[r2SCAN] tetragonal Ni5HfGe [P4/mmm]: unscreened plasma energy of free electrons = 2.71 eV, least unscreened plasma energy over polarisations = 2.60 eV, lowest plasmon = 16.09 eV, plasmonic quality −ε1/ε2 at 633 nm = 0.02, sunlight absorbed by an opaque piece = 41 %, daylight through a 10 nm film = 15 %
[r2SCAN] monoclinic CuPtPdLa2 [P2_1/m]: unscreened plasma energy of free electrons = 2.89 eV, least unscreened plasma energy over polarisations = 2.69 eV, lowest plasmon = 11.84 eV, sunlight absorbed by an opaque piece = 46 %, daylight through a 10 nm film = 33 %, width of hyperbolic range = 0.00 eV
[r2SCAN] LaRhC2 [Amm2]: unscreened plasma energy of free electrons = 1.56 eV, least unscreened plasma energy over polarisations = 1.35 eV, lowest plasmon = 13.50 eV, sunlight absorbed by an opaque piece = 58 %, daylight through a 10 nm film = 27 %, width of hyperbolic range = 0.00 eV